DFT results

* InSe3 (P1): r2SCAN+rVV10 C44 6.5 GPa, C55 5.1 GPa, C66 4.7 GPa, C14 2.2 GPa, C15 -0.3 GPa, C16 1.6 GPa
* HfP₂Se₆ (R3): r2SCAN+rVV10 C15 2.6 GPa
* In₂Cu₄TiSc (P4/mmm): r2SCAN C11 218 GPa, C12 40.3 GPa, C13 102 GPa, C33 158 GPa, C44 87.4 GPa, C66 27.3 GPa
* BiAg₂SrSb (P4/nmm): r2SCAN+rVV10 C11 78.1 GPa, C12 52.2 GPa, C13 41.9 GPa, C33 91.6 GPa, C44 19.2 GPa, C66 22.7 GPa
* K4Au6S5 (P-62c): r2SCAN+rVV10 and r2SCAN C11 37.2 GPa, C12 21.4 GPa, C13 22.0 GPa, C33 37.6 GPa, C44 12.2 GPa
* SrCr₂P₄O₁₄ (P-1): r2SCAN+U C24 14.9 GPa, C25 19.9 GPa, C26 -11.0 GPa, C34 -11.5 GPa, C35 -2.7 GPa, C36 -20.5 GPa
* CaNi₂P₂O₈ (C2/c): r2SCAN+U C46 8.1 GPa
* BaScSi (P4/nmm): r2SCAN C11 85.3 GPa, C12 6.5 GPa, C13 31.0 GPa, C33 48.0 GPa, C44 14.1 GPa, C66 29.5 GPa
* aluminum phosphate (AlPO₄) (P2₁): r2SCAN C11 44.5 GPa, C12 9.9 GPa, C13 11.1 GPa, C22 53.3 GPa, C23 -7.1 GPa, C33 39.2 GPa
* C₂H₂N₆ (P2₁/c): r2SCAN+rVV10 C46 -22.3 GPa
* Ti2Pd3Pt3 (P63/mmc): r2SCAN C11 385 GPa, C12 154 GPa, C13 149 GPa, C33 389 GPa, C44 86.0 GPa
* CuRhZr₄ (Cmmm): r2SCAN C11 187 GPa, C12 105 GPa, C13 106 GPa, C22 167 GPa, C23 102 GPa, C33 188 GPa
* Y₄AsTeSe₂ (P2/m): r2SCAN+rVV10 C11 137 GPa, C12 41.4 GPa, C13 57.0 GPa, C22 137 GPa, C23 58.3 GPa, C33 118 GPa
* Ti₂ZrTe₄ (C2/m): r2SCAN+rVV10 C44 39.2 GPa, C55 31.7 GPa, C66 47.2 GPa, C15 -7.1 GPa, C25 6.5 GPa, C35 10.9 GPa
* neodymium chromite (NdCrO₃) (Pnma): r2SCAN+U C11 268 GPa, C12 108 GPa, C13 161 GPa, C22 357 GPa, C23 131 GPa, C33 327 GPa
* Au₅Cu₂La₄ (P2/m): r2SCAN C46 -3.8 GPa
* TaZnGa2 (I-4m2): r2SCAN C11 236 GPa, C12 149 GPa, C13 63.9 GPa, C33 251 GPa, C44 89.7 GPa, C66 160 GPa
* Bi₄Pt₂Ba₃ (C2/m): r2SCAN+rVV10 C11 64.2 GPa, C12 40.5 GPa, C13 27.3 GPa, C22 103 GPa, C23 30.9 GPa, C33 79.7 GPa
* potassium plumbate (K₂PbO₃) (Cmc2₁): r2SCAN C11 78.4 GPa, C12 32.7 GPa, C13 15.2 GPa, C22 55.0 GPa, C23 30.7 GPa, C33 125 GPa
* NiBa₂Te₃O₁₂ (R-3m): r2SCAN+U C11 202 GPa, C12 40.9 GPa, C13 44.1 GPa, C33 167 GPa, C44 28.6 GPa, C14 -1.0 GPa
* TaInSr₂O₆ (C2/m): r2SCAN C46 2.0 GPa
* Fe₂O₅P (C2/c): r2SCAN+U C46 -0.7 GPa
* lithiowodginite (Ta₃LiO₈): r2SCAN C44 73.5 GPa, C55 77.9 GPa, C66 66.5 GPa, C15 9.7 GPa, C25 9.2 GPa, C35 10.5 GPa
* Zr₄CNS₂ (P-3m1): r2SCAN C11 290 GPa, C12 109 GPa, C13 113 GPa, C33 323 GPa, C44 131 GPa, C14 -2.9 GPa
* Ga₂Ba₃Si₄ (C2/m): r2SCAN C11 106 GPa, C12 28.7 GPa, C13 25.0 GPa, C22 107 GPa, C23 29.5 GPa, C33 115 GPa
* MoTi₃B₄ (Pm): r2SCAN C11 479 GPa, C12 99.1 GPa, C13 129 GPa, C22 547 GPa, C23 124 GPa, C33 464 GPa
* AgMg₄Y₃ (P4/mmm): r2SCAN C11 66.1 GPa, C12 33.8 GPa, C13 41.1 GPa, C33 58.8 GPa, C44 34.0 GPa, C66 42.2 GPa
* BAsO3 (P-1): r2SCAN+rVV10 C45 7.5 GPa, C46 -0.8 GPa, C56 1.7 GPa
* C₁₀H₇N₅O₂ (Cc): r2SCAN+rVV10 C44 13.3 GPa, C55 6.5 GPa, C66 6.2 GPa, C15 0.7 GPa, C25 4.6 GPa, C35 4.6 GPa
* GaPt₄Ni₄ (I4/mmm): r2SCAN C11 368 GPa, C12 134 GPa, C13 183 GPa, C33 312 GPa, C44 122 GPa, C66 53.6 GPa
* BiGaLa₄N (Cmcm): r2SCAN+rVV10 C44 13.4 GPa, C55 38.2 GPa, C66 22.5 GPa
* SrCoF5 (C2/c): r2SCAN+U C44 31.5 GPa, C55 42.2 GPa, C66 13.7 GPa, C15 38.2 GPa, C25 -20.1 GPa, C35 -25.9 GPa